DFT results

Crystal, Symmetry, Case, Functional, Remark, Result, measured
Al₂NbVTe₆, "P1̄, triclinic", -, r²SCAN+rVV10, -, ρ 5.37 g/cm³; ΔE vs. competing phases 38 meV per atom; E_coh per atom 3.94 eV per atom; total DOS at the Fermi energy 0.17 per eV per atom, -
cubic CsYbCl₃, -, +1.6% uniaxial strain along [110], PBEsol, -, ρ 4.591 g/cm³; mean transverse strain ε_trans -0.482 %, -
Sc2Cu5Zn2Ga, R-3m, no spin, r²SCAN, -, ρ 7.19 g/cm³; E_coh per atom 3.59 eV per atom; total DOS at the Fermi energy 0.343 per eV per atom, -
K₂MgSiTe₂S₂, "P4̄2₁m, tetragonal", -, r²SCAN, -, ρ 3.25 g/cm³; ΔE vs. competing phases 59 meV per atom; E_coh per atom 3.41 eV per atom, -
Al₃SiCP₂N, "P1, triclinic", -, HSE06, -, ρ 2.779 g/cm³; average nearest-neighbour interatomic distance 2.015 Å; lattice constant a 6.648 Å; lattice constant b 6.707 Å; c 6.891 Å, -
Ga₃P₄, "P1, triclinic", -, r²SCAN+rVV10, -, ρ 3.95 g/cm³; ΔE vs. competing phases 26 meV per atom; E_coh per atom 3.74 eV per atom, -
In₂AlAsSe₃, "Cm, monoclinic", -, r²SCAN+rVV10, -, ρ 4.96 g/cm³; ΔE vs. competing phases 34 meV per atom; E_coh per atom 3.56 eV per atom, -
CoNi, "R3̄m, rhombohedral", -, r²SCAN, -, ρ 9.22 g/cm³; ΔE vs. competing phases 40 meV per atom; E_coh per atom 4.67 eV per atom; total DOS at the Fermi energy 1.00 per eV per atom, -
Be₅Sc, "P6/mmm, hexagonal", -, r²SCAN, -, ρ 2.394 g/cm³; average nearest-neighbour interatomic distance 2.260 Å; lattice constant a 4.533 Å; c 3.510 Å; mean Sc-site bond distance (CN = 18) 2.783 Å, "density = 2.381 g/cm³ (X-ray density), a = 4.55, c = 3.5 Å (CaCu5 type)"
La₂NiPtSi₂, "Pc, monoclinic", -, r²SCAN, -, ρ 7.623 g/cm³; average nearest-neighbour interatomic distance 2.612 Å; lattice constant a 5.986 Å; lattice constant b 5.993 Å; c 7.739 Å; β (conventional cell) 112.7 °, -
"amorphous TiO₂-Ta₂O₅-Al₂O₃ (23.5 mol% Ta₂O₅ and 7.2 mol% Al₂O₃, balance TiO₂)", -, -, r²SCAN+rVV10, a learned potential made the glass, mass density 5.37 g/cm³, -
MgLa₂O₄, "Imma, orthorhombic", -, r²SCAN, -, ρ 5.479 g/cm³; average nearest-neighbour interatomic distance 2.214 Å; lattice constant a 7.437 Å; lattice constant b 7.466 Å; c 7.994 Å; d_avg (La site to first-shell neighbours) 2.405 Å, -
amorphous La₀.₅₃Si₀.₄₇O₁.₃₁N₀.₂₉, -, -, r²SCAN+rVV10, a learned potential made the glass, mass density 4.974 g/cm³; Young's modulus 88.589 GPa; mean cationic coordination number ⟨CN⟩ 5.709; mean nearest-neighbour bond distance 2.247 Å; ΔE_form -3.079 eV per atom, -
In₈Se₇S, "R3m, rhombohedral", -, HSE06+D3, -, ρ 5.218 g/cm³; average nearest-neighbour interatomic distance 2.611 Å; lattice constant a 8.030 Å; c 25.70 Å; mean S–neighbor distance (3 nearest neighbors) 2.537 Å; mean Se–neighbor distance (3 nearest neighbors) 2.639 Å, -
titanium(IV) oxysulfate (TiO(SO₄)), "C2/c, monoclinic", -, r²SCAN, -, ρ 3.17 g/cm³; ΔE vs. competing phases -37 meV per atom; E_coh per atom 5.31 eV per atom, TiO(SO4) (phase not stated): density = 2.96 g/cm³
Ca₂NiCoN₂, "P4₂/mnm, tetragonal", -, r²SCAN, -, ρ 4.25 g/cm³; ΔE vs. competing phases 9 meV per atom; E_coh per atom 4.58 eV per atom; total DOS at the Fermi energy 0.23 per eV per atom, -
Ag₃GaI₄, "P1, triclinic", -, r²SCAN+rVV10, -, ρ 5.79 g/cm³; ΔE vs. competing phases 41 meV per atom; E_coh per atom 2.61 eV per atom; total DOS at the Fermi energy 0.07 per eV per atom, -
GeTeSe, "Cc, monoclinic", -, r²SCAN+rVV10, -, ρ 5.04 g/cm³; ΔE vs. competing phases 22 meV per atom; E_coh per atom 3.24 eV per atom, GeTeSe (α): density = 5.6 g/cm³
BaHf₂TiN₄, "R3̄m, rhombohedral", -, r²SCAN, -, ρ 9.60 g/cm³; ΔE vs. competing phases 106 meV per atom; E_coh per atom 6.47 eV per atom; total DOS at the Fermi energy 0.29 per eV per atom, -
LiBO2, P21/c, -, r²SCAN, -, ρ 2.24 g/cm³; ΔE vs. competing phases 16 meV per atom; E_coh per atom 5.91 eV per atom, density = 2.18 g/cm³
NaTa₂C₂F, "P4/nmm, tetragonal", -, r²SCAN, -, ρ 10.21 g/cm³; E_coh per atom 6.83 eV per atom; total DOS at the Fermi energy 0.174 per eV per atom, -
CoAuInSb, Pm, Pm order with 50% unlike pairs, r²SCAN, -, ρ 10.29 g/cm³; average nearest-neighbour interatomic distance 2.606 Å, -
"amorphous SiO₂-Y₂O₃-Al₂O₃ (21.3 mol% Y₂O₃ and 12 mol% Al₂O₃, balance SiO₂)", -, -, r²SCAN+rVV10, a learned potential made the glass, mass density 3.47 g/cm³, -
"amorphous Ta₂O₅-SiO₂-TiO₂-Ga₂O₃ (20.6 mol% SiO₂, 20.6 mol% TiO₂ and 4.8 mol% Ga₂O₃, balance Ta₂O₅)", -, -, r²SCAN+rVV10, a learned potential made the glass, mass density 6.30 g/cm³, -